[DFT-LDA] orthorhombic MgTa2S4 [Imm2], pressure: 4 GPa (remark: doubtful: the gap is so narrow that the bands may be crossed or inverted): calculated minimum direct band gap = 0.401 eV
[HLE16] trigonal InScN2 [P-3m1]: calculated minimum direct band gap = 1.557 eV
[GGA-PBEsol] rhombohedral LuWN3 [R3c]: calculated minimum direct band gap = 1.576 eV
[HSE06+D3(BJ)] monoclinic C10H10F6IN2P [C2/m]: calculated minimum direct band gap = 4.700 eV